DFT results

When SrZn2Ga5 [Immm, No. 71] is calculated with DFT-r2SCAN, the elastic shear modulus is 31.7 GPa, the Young's modulus is 80.9 GPa, the negative ratio of transverse to axial strain is 0.28, the mass per unit volume is 6.07 g/cm³, the B is 58.5 GPa and the universal anisotropy factor AU is 0.31.